With r2SCAN+rVV10, we obtain for ordered Sr0.75Ca0.25O (Cmmm) a conventional cell volume of 258.6 Å³ and a number of atoms in the cell of 16.

With DFT (PBEsol), we obtain for Pd7Co2V2Li (P4/mmm) a unit cell volume of 160.0 Å³ and a number of formula units Z of 1.

With optB86b-vdW, we obtain for TaC (F-43m) a unit cell volume (Z = 4) of 111.9 Å³ and a volume per atom of 13.98 Å³.

Calculations on La4SiSbSe2 (P2/m) with r2SCAN+rVV10 yield a volume of the unit cell (8 atoms) of 244.6 Å³.

Calculations on Al16CuPd6Sc6 (Fm-3m) with DFT (r2SCAN) yield a unit cell volume of 1924 Å³ and a number of formula units Z of 4.

With DFT (LDA), we obtain for 1T-PdS2 (P-3m1) a volume of the unit cell (Z = 1) of 47.84 Å³.

Calculations on Mo2CuF8 (P2/m) with r2SCAN+U yield a unit-cell volume (11 atoms) of 155.9 Å³ and a volume per atom of 14.17 Å³.

With DFT (r2SCAN), we obtain for ZnNa3F6 (C2/m) a cell volume V (Z = 2) of 250.5 Å³.

Calculations on YSr2F7 (P1) with DFT (r2SCAN) yield a unit cell volume of 841.8 Å³ and a number of atoms in the cell of 60.

Calculations on tetragonal TlSe with revPBE yield a unit-cell volume (16 atoms) of 519.8 Å³ and a volume per atom of 32.49 Å³.

Calculations on Co4TaHf2Ge2Si2 (Imm2) with PET-OMat-S (machine-learned potential) yield a volume of the conventional unit cell of 308.1 Å³, a number of atoms in the cell of 22 and a volume per atom of 14.01 Å³.

Calculations on Heusler InCu2Nd with DFT (PBEsol) yield a volume of the conventional unit cell of 294.1 Å³ and a number of formula units Z of 4.

With DFT (PBE), we obtain for Cu2O (Pn-3m) a conventional cell volume of 81.02 Å³ and a number of formula units Z of 2.

Calculations on ScAlN2 (P3m1) with DFT (PBE) yield a unit cell volume (16 atoms) of 201.2 Å³.

Calculations on VTi5C3 (P31m) with PET-OMAD-S (machine-learned potential) yield a volume of the unit cell (Z = 1) of 112.4 Å³.

Calculations on LuLiC (Pnma) with r2SCAN+D4 yield a volume of the unit cell (12 atoms) of 172.9 Å³.

Calculations on CrB (Cmcm) with AM05 yield a volume of the conventional unit cell of 64.88 Å³ and a number of atoms in the cell of 8.

With DFT (PBE), we obtain for γ-CuBr (F-43m) a unit cell volume (8 atoms) of 187.5 Å³ and a volume per atom of 23.44 Å³.

With DFT (PBEsol), we obtain for Sc2ZnSeTe3 (P1) a cell volume V (Z = 1) of 221.8 Å³.

Calculations on ordered Cd0.5Hg0.5Se0.25S0.5Te0.25 (Pm) with PET-OMat-S (machine-learned potential) yield a cell volume V (8 atoms) of 238.7 Å³.

With r2SCAN+D3(BJ), we obtain for Ca2Ti3O8 (C2/m) a conventional cell volume (26 atoms) of 316.2 Å³ and a volume per atom of 12.16 Å³.

Calculations on PtGaAlIn6O8 (F-43m) with DFT (r2SCAN) yield a volume of the conventional unit cell of 997.1 Å³ and a number of formula units Z of 4.

Calculations on CdAu2Pa (Fm-3m) with DFT (r2SCAN) yield a unit cell volume (16 atoms) of 339.4 Å³.

With DFT (PBEsol), we obtain for ordered HfSn0.5Ge0.5O4 (Cmmm) a unit-cell volume of 278.2 Å³ and a number of atoms in the cell of 24.

With r2SCAN+rVV10, we obtain for Lu2CCl2 (R-3m) a cell volume (hexagonal axes) of 300.3 Å³, a number of atoms in the cell of 15 and a volume per atom of 20.02 Å³.

Calculations on W4Mo (I4/m) with DFT (r2SCAN) yield a conventional cell volume (10 atoms) of 158.5 Å³.

Calculations on TaMn (Pmmn) with DFT (PBEsol) (remark: not the ground state) yield a cell volume V of 59.46 Å³ and a number of formula units Z of 2.

Calculations on PtGe2Se3 (Immm) with SevenNet-l3i5 (machine-learned potential) yield a unit cell volume (Z = 2) of 254.6 Å³ and a volume per atom of 21.22 Å³.

Calculations on Cs4Rb3TlI8 (R-3m) with r2SCAN+rVV10 yield a unit cell volume (hexagonal axes) of 2469 Å³ and a number of atoms in the cell of 48.

With DFT (PBEsol), we obtain for SnHgSe2 (P4/mmm) a unit cell volume (4 atoms) of 97.54 Å³ and a volume per atom of 24.39 Å³.

With SevenNet-0 (machine-learned potential), we obtain for NiCoLi2O4 (P-3m1) a conventional cell volume (Z = 1) of 70.29 Å³ and a volume per atom of 8.786 Å³.

Calculations on Mn3ZnO4 (R-3m) with DFT (PBEsol) yield a unit-cell volume (hexagonal axes, Z = 3) of 245.8 Å³.